DFT (PBE) gives SrLuF<sub>5</sub> (space group C2/c) a magnetic moment of 0.00 μB/formula unit.
r2SCAN meta-GGA predicts that CaTl<sub>3</sub> (space group Pm-3m) has a magnetic moment of 0.00 μB/formula unit.
r2SCAN+U+rVV10 predicts that MnV<sub>3</sub>(OH)<sub>12</sub> (space group Pc) (remark: the magnetic order is undecided) has a magnetic moment of 10.00 μB/formula unit.
HSEsol predicts that scacchite (MnCl<sub>2</sub>) (remark: in its own antiferromagnetic order) has a magnetic moment of 0.00 μB/formula unit.
r2SCAN meta-GGA gives Y<sub>4</sub>AgHg<sub>3</sub> (space group Im-3m) a magnetic moment of 0.00 μB/formula unit.
r2SCAN+D4 gives Pt<sub>2</sub>S<sub>3</sub> (space group C2/m) a magnetic moment of 0.00 μB/formula unit.
r2SCAN meta-GGA gives Fe2TaGa (space group Fm-3m) a magnetic moment of 0.00 μB/formula unit.
HSE06 hybrid DFT predicts that Ge<sub>2</sub>RuNbO<sub>6</sub> (space group R3) (remark: another spin order may be lower) has a magnetic moment of 1.0 μB/formula unit.